Computed values

Formula  Space group  Method  Remark  Net moment per formula unit [μB]
CaZrBi  No. 129  r²SCAN+rVV10  -  0.00
gallium selenate (Ga₂(SeO₄)₃)  No. 148  HSE06  -  0.00
Cs2InCl5  P4/mmm  r²SCAN+rVV10  -  0.00
Ir₄Ni₅Pt  No. 38  r2SCAN  another spin order may be lower  2.33
BaGe(BO₃)₂  No. 148  r2SCAN  -  0.00
CrSiTe3  R-3  HSE06  -  3.0
CsAgRu₂O₈  No. 148  r2SCAN  -  2.00
tungsten diboride (WB₂)  No. 166  optB86b-vdW  -  0.00
Zr₂Ti₆N₇  No. 225  r2SCAN  -  0.00
orthorhombic barium titanate  -  HSE06  -  0.00
Fe₅Ge₇  No. 107  LDA  another spin order may be lower  5.52
KNbOCl₄  No. 5  r²SCAN+rVV10  -  0.00
YPt₃Be₂  No. 191  PBE  -  0.00
SrPd₃Zn₂  No. 191  r2SCAN  -  0.00
PaHfC₂  No. 166  r2SCAN  -  0.00
La₈As₃P₄  No. 12  r²SCAN+rVV10  -  1.29